BLYP run on RuCuCo2Al4 (space group I4/mmm, #139) finished: cell volume per atom = 13 Å^3/atom
DFT (r2SCAN) run on MnCoPtZn (space group F-43m, #216) finished: cell volume per atom = 14 Å^3/atom